{"compound": "Tl2Pb3Se4", "space_group": "R-3m", "method": "r2SCAN meta-GGA", "net spin moment [μB per atom]": 0.00}
{"compound": "Rh2NbIn", "space_group": "Fm-3m", "method": "r2SCAN meta-GGA", "net spin moment [μB per atom]": 0.28}
{"compound": "LiBa2Fe2N3", "space_group": "C2/c", "method": "r2SCAN meta-GGA", "net spin moment [μB per atom]": 0.00}
{"compound": "MgFeO2(OH)", "space_group": "P-3m1", "method": "r2SCAN+rVV10", "net spin moment [μB per atom]": 0.00}
{"compound": "CsRbBr5Cl", "space_group": "R3m", "method": "r2SCAN+rVV10", "net spin moment [μB per atom]": 0.00}
{"compound": "FeOF (iron oxyfluoride)", "space_group": "Cmcm", "method": "r2SCAN+U", "net spin moment [μB per atom]": 0.00}
{"compound": "Cu2CdSiSe4", "space_group": "I-4", "method": "r2SCAN meta-GGA", "net spin moment [μB per atom]": 0.00}
{"compound": "Ba2AgBSe4", "space_group": "C222", "method": "r2SCAN+rVV10", "net spin moment [μB per atom]": 0.00}
{"compound": "Na2TlAlTe4", "space_group": "I-42m", "method": "r2SCAN+rVV10", "net spin moment [μB per atom]": 0.00}
{"compound": "YCo", "space_group": "Pm-3m", "method": "r2SCAN meta-GGA", "net spin moment [μB per atom]": 0.00, "observed": "YCo (amorphous): saturation moment per atom 0.3 μB (film, 4.2 K)"}
{"compound": "ZnC2N4H2", "space_group": "P2_1/c", "method": "r2SCAN+rVV10", "net spin moment [μB per atom]": 0.00}
{"compound": "GeHCl3", "space_group": "Pnma", "method": "r2SCAN+D4", "net spin moment [μB per atom]": 0.00}
{"compound": "LaCe3N", "space_group": "Pm-3m", "method": "GGA-PBE", "net spin moment [μB per atom]": 0.00}
{"compound": "Li2PaF7", "space_group": "R3m", "method": "r2SCAN meta-GGA", "net spin moment [μB per atom]": 0.00}
{"compound": "Ni6Fe3Si3O16", "space_group": "Cm", "method": "r2SCAN meta-GGA", "net spin moment [μB per atom]": 0.00}
{"compound": "Ra2GaF7", "space_group": "C2/m", "method": "r2SCAN+rVV10", "net spin moment [μB per atom]": 0.00}
{"compound": "NaCdPO4 (sodium cadmium phosphate)", "space_group": "Pnma", "method": "r2SCAN+rVV10", "net spin moment [μB per atom]": 0.00}
{"compound": "Rb2MgGeCl6", "space_group": "R-3", "method": "r2SCAN+rVV10", "net spin moment [μB per atom]": 0.00}
{"compound": "TiGeSb", "space_group": "P4/nmm", "method": "r2SCAN meta-GGA", "net spin moment [μB per atom]": 0.00}
{"compound": "NaOsSn4", "space_group": "I4/mcm", "method": "r2SCAN meta-GGA", "net spin moment [μB per atom]": 0.00}
{"compound": "Tl4Nb2O7", "space_group": "P-3m1", "method": "r2SCAN meta-GGA", "net spin moment [μB per atom]": 0.00}
{"compound": "SrRhIO6", "space_group": "P312", "method": "r2SCAN+rVV10", "net spin moment [μB per atom]": 0.00}
{"compound": "Er4Hf3O12", "space_group": "P-1", "method": "r2SCAN meta-GGA", "remark": "4f moments left out", "net spin moment [μB per atom]": 0.00}
{"compound": "IrReAs2Te2", "space_group": "P-1", "method": "r2SCAN+rVV10", "net spin moment [μB per atom]": 0.00}
{"compound": "KMo3O9", "space_group": "C2/m", "method": "r2SCAN+rVV10", "net spin moment [μB per atom]": 0.00}
{"compound": "LiAuO2", "space_group": "I4122", "method": "r2SCAN meta-GGA", "net spin moment [μB per atom]": 0.00}
{"compound": "LaPd2Ga2", "space_group": "P4/nmm", "method": "r2SCAN meta-GGA", "net spin moment [μB per atom]": 0.00}
{"compound": "ReMnSi", "space_group": "P-3m1", "method": "r2SCAN meta-GGA", "net spin moment [μB per atom]": 0.04}
{"compound": "CsBrCl4", "space_group": "P6_3/mmc", "method": "r2SCAN meta-GGA", "net spin moment [μB per atom]": 0.00}
{"compound": "zinc-blende mercuric oxide", "method": "optB86b-vdW", "net spin moment [μB per atom]": 0.00}
{"compound": "Mn4RhSb4", "space_group": "P6_3/mmc", "method": "r2SCAN meta-GGA", "net spin moment [μB per atom]": 1.74}
{"compound": "Ta2VPN", "space_group": "Cmcm", "method": "r2SCAN meta-GGA", "net spin moment [μB per atom]": 0.00}